{"formula": "CdTe", "sg": "C2", "case": "Al_Cd (site 2 of 2), (101̄0)-oriented, in-plane biaxial strain of -1.5%, 1 of 12 sites doped", "xc": "PET-MAD-S 1.6 (machine-learned potential)", "substitution energy E_sub [eV]": 0.4}
{"formula": "InAlPSb", "sg": "R3m", "case": "S substituting for Sb, 1 in 7", "xc": "PET-OMAD-S (machine-learned potential)", "substitution energy E_sub [eV]": -1.5}
{"formula": "Mg₂CdZnO₄", "sg": "Cm", "case": "In_Cd (site 2 of 2), 1 of 4 replaced", "xc": "PET-MAD-S 1.6 (machine-learned potential)", "substitution energy E_sub [eV]": -0.2}
{"formula": "Hg₂STe", "sg": "P4̄m2", "case": "As_S, (001)-oriented, in-plane biaxial strain of -0.5%, 1 of 8 sites doped", "xc": "optB88-vdW", "substitution energy E_sub [eV]": 1.2}
{"formula": "Ge₃Si₂C", "sg": "Cm", "case": "Ga_Ge (next to 1 C), 1 of 18 replaced", "xc": "PBE", "remark": "doubtful: it includes the strain energy of another functional's geometry", "substitution energy E_sub [eV]": -0.3}
{"formula": "SnGe", "sg": "P3m1", "case": "Bi_Ge (next to 4 Ge), 1 of 12 replaced", "xc": "SevenNet-l3i5 (machine-learned potential)", "substitution energy E_sub [eV]": 0.3}
{"formula": "EuGe2-type SrGe₂", "case": "La_Sr, 1 of 9 replaced", "xc": "PET-MAD-S 1.6 (machine-learned potential)", "substitution energy E_sub [eV]": -0.1}
{"formula": "Hf₅Zr", "sg": "P6̄m2", "case": "Ta_Hf (site 2 of 3), 1 of 20 replaced", "xc": "PET-MAD-S 1.6 (machine-learned potential)", "substitution energy E_sub [eV]": 0.5}
{"formula": "W₂MoVS₈", "sg": "Pmm2", "case": "Sb_W (site 1 of 2), 1 of 4 replaced", "xc": "PBE+D3(BJ)", "substitution energy E_sub [eV]": 5.3}
{"formula": "Ti₂NBr", "sg": "P6̄m2", "case": "F_N, -1% biaxial strain in the (0001) plane (indexed on the ordered cell), 1 in 9", "xc": "PBEsol", "substitution energy E_sub [eV]": 0.0}
{"formula": "Fe₄CoPtNi₂", "sg": "P4/mmm", "case": "Zn_Ni (next to 8 Fe and 4 Pt), 1 of 8 replaced", "xc": "SevenNet-0 (machine-learned potential)", "substitution energy E_sub [eV]": -0.3}
{"formula": "Al₈Se₇S", "sg": "P3m1", "case": "As_Se (site 4 of 7), 1 of 28 replaced", "xc": "PBE+D3(BJ)", "substitution energy E_sub [eV]": 1.9}
{"formula": "TaNb₃P₄", "sg": "Pmm2", "case": "Zr_Nb (site 3 of 3), 1-in-12 doping, with -1.2% equibiaxial strain parallel to (010), a {100} plane of the underlying tetragonal lattice", "xc": "SevenNet-0 (machine-learned potential)", "substitution energy E_sub [eV]": -0.4}
{"formula": "InBP₂", "sg": "R3m", "case": "Sn_In, 1 of 7 replaced", "xc": "PBEsol", "substitution energy E_sub [eV]": 0.5}
{"formula": "SnC", "sg": "P3m1", "case": "B substituting for C (site 1 of 3), 1 in 12", "xc": "PBE", "substitution energy E_sub [eV]": -1.3}
{"formula": "In₃Al₂PAs₄", "sg": "Cm", "case": "Ga_Al (site 2 of 2), 1 of 6 replaced", "xc": "PET-OMat-S (machine-learned potential)", "substitution energy E_sub [eV]": 0.3}
{"formula": "hcp Ag", "case": "Mg_Ag, 1 of 36 replaced", "xc": "PBEsol", "substitution energy E_sub [eV]": -0.8}
{"formula": "Cs", "sg": "P63/mmc", "case": "Rb substituting for Cs, 1 in 36", "xc": "PET-OMat-S (machine-learned potential)", "substitution energy E_sub [eV]": 0.0}
{"formula": "SrTiO3", "sg": "P4/mbm", "case": "F substituting for O (site 2 of 2), 1 in 18", "xc": "SevenNet-l3i5 (machine-learned potential)", "substitution energy E_sub [eV]": -0.6}
{"formula": "Re₃N", "sg": "Amm2", "case": "W_Re (12-fold site), (112̄0)-oriented, in-plane biaxial strain of +3%, 1 of 24 sites doped", "xc": "PBEsol", "substitution energy E_sub [eV]": 0.1}